First-principles data

When La3Cu3Ag (C2/m) is calculated with r2SCAN, the density of electronic states at εF is 0.77 per eV per atom.
When Nb2Fe5GeB2 (P4/mbm) is calculated with r2SCAN, the density of electronic states at εF is 0.42 per eV per atom.
When Mg4MoPt15 (P4/mmm) is calculated with r2SCAN, the density of electronic states at εF is 0.76 per eV per atom.
We ran r2SCAN+U on quadruple perovskite PrMn7O12 (R-3) and found that its density of electronic states at εF is 0.11 per eV per atom.
When PuICl (P3m1) is calculated with r2SCAN+rVV10, the density of electronic states at εF is 0.84 per eV per atom.
We ran r2SCAN on CaY4In5 (P4/mmm) and found that its density of electronic states at εF is 0.55 per eV per atom.
When LiGdPt4 (F-43m) is calculated with r2SCAN, the density of electronic states at εF is 0.75 per eV per atom.
We ran r2SCAN on SrPt2Ga2 (I4/mmm) and found that its density of electronic states at εF is 0.38 per eV per atom.
We ran r2SCAN on ScTaP2 (R3m) and found that its density of electronic states at εF is 0.031 per eV per atom.
We ran r2SCAN on Ti2Ni2Ag (P4/mbm) and found that its density of electronic states at εF is 0.83 per eV per atom.
When Sr2MgAg3Ga4 (P-4m2) is calculated with r2SCAN, the density of electronic states at εF is 0.51 per eV per atom.
We ran r2SCAN on HfZn8 (I4/mmm) and found that its density of electronic states at εF is 0.30 per eV per atom.
When Zr4CuGe (P4/mcc) is calculated with r2SCAN, the density of electronic states at εF is 1.09 per eV per atom.
When MoGaAl (P1) is calculated with r2SCAN, the density of electronic states at εF is 0.27 per eV per atom.
We ran r2SCAN on Zr3Sn (Cmcm) and found that its density of electronic states at εF is 0.69 per eV per atom.
We ran r2SCAN on Ti2TaNb (F-43m) and found that its density of electronic states at εF is 1.21 per eV per atom.
We ran r2SCAN on PdGa4Al (I4/mcm) and found that its density of electronic states at εF is 0.16 per eV per atom.
We ran r2SCAN on HfVInC (P63mc) and found that its density of electronic states at εF is 0.42 per eV per atom.
When BaMg2Ag2In2 (R-3m) is calculated with r2SCAN, the density of electronic states at εF is 0.35 per eV per atom.
We ran r2SCAN on Nb12InSb3 (Pmmm) and found that its density of electronic states at εF is 1.06 per eV per atom.
When BaPtZn3 (Imma) is calculated with r2SCAN, the density of electronic states at εF is 0.59 per eV per atom.
We ran r2SCAN on La2IrSn4 (Amm2) and found that its density of electronic states at εF is 0.50 per eV per atom.
When ScFePd6 (Fm-3m) is calculated with r2SCAN, the density of electronic states at εF is 0.49 per eV per atom.
When BaAu2ZnAl (I-4m2) is calculated with r2SCAN, the density of electronic states at εF is 0.47 per eV per atom.